| compound | symmetry | theory | largest unscreened (instantaneous) local moment along one axis within DMFT [μB] | max. long-lived local moment mz (DMFT, PM phase) [μB] | DMFT band gap in the paramagnetic phase [eV] |
|---|---|---|---|---|---|
| FeP4O11 | P-1 | PBEsol+DMFT at 600 K, paramagnetic | 3.89 | 3.88 | 3.28 |